{"formula": "Hf2TcIr", "sg": "Amm2", "xc": "DFT-r2SCAN", "magnetic moment [μB per formula unit]": 0.00}
{"formula": "Zn2MnO4", "sg": "P4322", "xc": "r2SCAN+U", "net moment [μB per formula unit]": 0.00}
{"formula": "MnAl7Ru8O32", "sg": "P-1", "xc": "DFT-HSE06", "remark": "the magnetic order is undecided", "net magnetic moment [μB/formula unit]": 4.00}
{"formula": "CaNi3O7", "sg": "R-3", "xc": "r2SCANh", "total magnetic moment [μB per formula unit]": 0.00}
{"formula": "GeMoO4", "sg": "I41md", "xc": "SCAN", "net moment [μB/formula unit]": 2.00}
{"formula": "Ag2InGaSe4", "sg": "I-4", "xc": "DFT-r2SCAN", "total spin moment [μB per formula unit]": 0.00}
{"formula": "Fe3Pt2PdNi6", "sg": "Pmm2", "xc": "DFT-HSE06", "remark": "another spin order may be lower", "magnetic moment [μB/formula unit]": 16.46}
{"formula": "Nd5Co2O12", "sg": "C2/m", "xc": "DFT-HSE06", "remark": "4f moments left out", "total spin moment [μB/formula unit]": 0.00}
{"formula": "YZr2N3", "sg": "I4/mmm", "xc": "DFT-r2SCAN", "net moment [μB per formula unit]": 0.00}
{"formula": "Ca2SnS3", "sg": "P-3m1", "xc": "DFT-HSE06", "magnetic moment [μB/formula unit]": 0.00}
{"formula": "K3VO4", "sg": "Pnma", "xc": "DFT-r2SCAN", "magnetic moment [μB per formula unit]": 0.00}
{"formula": "PbLu2ZnO5", "sg": "Imm2", "xc": "r2SCANh", "net moment [μB per formula unit]": 0.00}